Calculated properties

When SnRb₂As₂S₆ [P3̄] is calculated with r²SCAN+rVV10 shifted to the HSE06 gap, the refractive index at long wavelengths is 2.41, the electronic permittivity is 5.82, the refractive index at 589 nm is 2.60, the birefringence at long wavelengths is 0.345, the birefringence at 589 nm is 0.476 and the onset of direct absorption at 1 per μm is 1.81 eV.

When ZrW₂(110) [Fd3̄m] deposited on BaB₂Se₆(001) [Cmce] is calculated with r²SCAN+rVV10, the shortest distance across is 2.10 Å and the interface dipole is 0.34 eV.

When Cr3Si-type trimolybdenum silicide is calculated with DFT-r2SCAN, the formation energy is -0.3 eV per atom. When Mo3Si (Pm-3n) is measured, the formation enthalpy is -116.5 kJ/mol (cubic).

We ran DFT-r2SCAN on the inner-shell 1s electrons of F atoms in PdBaF₄ [I4/mcm] (reference: LiF, in space group 225) and found that its binding energy shift is 1.83 eV, its initial state part of the shift is 3.21 eV and its screening part of the shift is -1.38 eV.

When F replacing O in RbHSO₄ (rubidium bisulfate) [Pc] (site 2a: 0.84 0.49 0.94) is calculated with DFT-HSE06, the transition level above valence band (+1/-1) is 3.65 eV and the transition level below conduction band (+1/-1) is 3.72 eV.

We ran DFT-PBEsol on MnMgRb₂F₆ [Fm3̄m] (treated as non-magnetic) and found that its volume is 13 Å³ per atom.

We ran DFT-r2SCAN on AgCa₂N [R3m] and found that its electrons per atom (filled shells, Ag 4d) is 9.9, its band centre from the Fermi level (filled shells, Ag 4d) is -4.71 eV, its electrons per atom (filled shells, N 2p) is 4.8 and its band centre from the Fermi level (filled shells, N 2p) is -1.75 eV.

When Zn₂SiO₄ (zinc silicate) [I4̄2m] (uniaxial [001] strain of +1%, laterally clamped) is calculated with mBEEF, the energy relative to the unstrained cell is 0.773 meV/atom and the uniaxial stress, positive in tension is 1.080 GPa.

We ran DFT-r2SCAN on Zn₆Sr₂Ba [P6/mmm] and found that its interband ε2 (3 eV) is 3.8 and its interband ε2 (5 eV) is 3.5.

We ran DFT-r2SCAN on Cs₂AmAs₂O₈ [I4₁/amd] and found that its hole mass (in the ab plane) is 6.6 m_e and its hole mass (along c) is 16 m_e.

When CsLaTe2 [P63/mmc] is calculated with r²SCAN+rVV10, the energy above hull is 0.0 meV/atom, the cohesive energy is 4.26 eV/atom, the density is 5.12 g/cm³ and the formation energy with spin-orbit coupling is -1.755 eV/atom.

When YbAs2O6 [P-31m] is calculated with DFT-r2SCAN, the net magnetic moment is 0.0 μB per atom.

We ran r²SCAN + SOC on electrons in the conduction band of Li₄As₂O₇ (lithium pyroarsenate) [P1̄] and found that its Seebeck coefficient at 900 K (doping 1e+18 per cm³) is -577 μV/K, its Seebeck coefficient at 900 K (doping 1e+19 per cm³) is -379 μV/K, its Seebeck coefficient at 900 K (doping 1e+20 per cm³) is -192 μV/K and its Seebeck coefficient at 900 K (doping 1e+21 per cm³) is -53 μV/K.

We ran DFT-r2SCAN on ordered Sn₀.₅Ge₀.₅O₂ [I4₁md] (at a temperature of 300 K) and found that its lattice thermal conductivity is 17 W/(m K), its isotopically pure lattice thermal conductivity is 18 W/(m K), its lattice thermal conductivity in 100 nm grains is 10 W/(m K), its lattice thermal diffusivity is 6.2 mm²/s, its isochoric heat capacity is 2.77 MJ/(m³ K) and its heat capacity weighted anharmonic linewidth percent of frequency is 1.3.

When CoCr₄Ti₉ [P6₃/mmc] is calculated with DFT-r2SCAN, the magnetisation is 0.13 T and the spin polarisation at Fermi level is -53 %.

We ran BEEF-vdW on a neutral vacant N site (next to 5 Nb and 1 Ti) in Nb₃Ti₃C₂N₄ [Pm] (24 atoms per supercell, pure elements as reference) (remark: doubtful: it includes the strain energy of another functional's geometry) and found that its formation energy is 1.5 eV.

We ran DFT-r2SCAN on YHSe [P6₃/mmc] and found that its volume is 17 Å³ per atom.

We ran r²SCAN+rVV10 on a self-trapped hole in BaAsSe3 [P21/c] (remark: no self-trapped carrier was found) and found that its trapping energy is 0.00 eV.

We ran DFT-r2SCAN on Na₃ScB₂O₆ [P2₁/c] and found that its distance to the next valence band is 0.00 eV.

When Al₈YSr₃ [R3m] is calculated with DFT-r2SCAN, the states at the Fermi level per eV per atom of its element (Sr 4d) is 0.41, the states at the Fermi level per eV per atom of its element (Y 4d) is 0.71 and the states at the Fermi level per eV per atom of its element (Al 3p) is 0.29.

When SiH3I [Pmn21] (at 3 GPa) is calculated with GLLB-SC, the calculated band gap is 4.5 eV.

We ran DFT-r2SCAN on Ca3Ga2Si3 [Cmcm] and found that its states at the Fermi level per eV per atom of its element (Ca 3d) is 0.42, its states at the Fermi level per eV per atom of its element (Ga 4s) is 0.052, its states at the Fermi level per eV per atom of its element (Ga 4p) is 0.33 and its states at the Fermi level per eV per atom of its element (Si 3p) is 0.33.

When CoBaC₂O₆ [R3̄m] (↑↓↑↓ spin stacking of (101̄1) planes) is calculated with r²SCAN+rVV10, the net magnetic moment is 0.0 μB per atom.

When Pd₃Ta₃Te₁₄ [P2₁/m] is calculated with r²SCAN+rVV10, the states at the Fermi level per eV per atom of its element (Pd 4d) is 0.28, the states at the Fermi level per eV per atom of its element (Ta 5d) is 0.38, the states at the Fermi level per eV per atom of its element (Te 5s) is 0.015 and the states at the Fermi level per eV per atom of its element (Te 5p) is 0.31.

When the interface between W(110) and Mo₂N(001) (anti-anatase type) is calculated with r²SCAN+rVV10, the work of separation is 4.53 J/m², the work of adhesion (at most twice the metal's surface energy) is 4.53 J/m², the contact angle is 81 degrees and the spacing is 2.19 Å.

We ran DFT-PBEsol on InAl2P3 [Imm2] (remark: without LO-TO splitting) and found that its highest zone-center phonon frequency is 438 cm⁻¹.

When I41/amd Sn(101) on P4/mbm Nb3B2(110) is calculated with r²SCAN+rVV10, the work of separation is 3.20 J/m², the shortest distance across is 2.92 Å and the contact potential is -0.634 eV.

When Li2Se2 [P-1] is calculated with DFT-HSE06, the calculated band gap is 1.5 eV.

When amorphous Si91Y9 oxide is calculated with DFT-HSE06 (remark: a learned potential made the glass), the calculated gap with tail states is 6.129 eV.

We ran r²SCAN+rVV10 on AgThCsPo₃ [Cmcm] and found that its density is 7.85 g/cm³, its energy above competing phases is -40 meV/atom and its cohesive energy is 3.88 eV/atom.

We ran a dielectric-dependent hybrid + SOC on the β-In₀.₂₅Ga₁.₇₅O₃–β-Al₀.₂₅Ga₁.₇₅O₃ heterointerface on β-Ga₂O₃(2̄01) (remark: this method failed a lab check: barrier for holes) and found that its hole barrier from the first layer into the second is 0.167 eV.

We ran r²SCAN+rVV10 on Fd-3m C(110) on P21/c SrBiO3(10-1) and found that its shortest distance across is 1.38 Å.